Calculated properties

PBEsol on HSE06 bands + SOC predicts that TiSiC₂ (space group #115) (-1% biaxial strain parallel to (110)) has an electron mobility averaged over all directions at room temperature of 56.87 cm²/(V s), a μ_n (∥ strain plane, avg., 300 K) of 47.26 cm²/(V s), an electron mobility μ_e normal to the strain plane at room temperature of 76.10 cm²/(V s), an orientation-averaged mobility of holes at room temperature of 371.5 cm²/(V s), a mean in-plane hole mobility at room temperature (plane of strain) of 351.3 cm²/(V s) and a p-type carrier mobility at room temperature, perpendicular to the plane of applied strain of 412.0 cm²/(V s). DFT-LDA predicts that a sheet of BiSbTe3 (space group C2/m) (2 layers) has a surface ionisation energy of 4.88 eV. DFT (r2SCAN) predicts that Lu₂B₄O₈(C₂O₄) (space group #2) has a mass density of 4.44 g cm⁻³, a decomposition energy ΔE_d (compound minus competing phases) of 57 meV/atom and an atomisation energy per atom of 6.71 eV atom⁻¹. phonons alone in PBEsol, at 300 K predicts that ScTa2C3 (space group P-3m1) has an electron mean free path at room temperature of 6.6 nm.